Computed values

Crystal; Space group; Functional; Maximum ρλ over the transport axes [×10⁻¹⁶ Ω m²]
Hf3TiRu2; P4/mmm; r2SCAN meta-GGA; 27.3
VPd2; Immm; r2SCAN meta-GGA; 16.2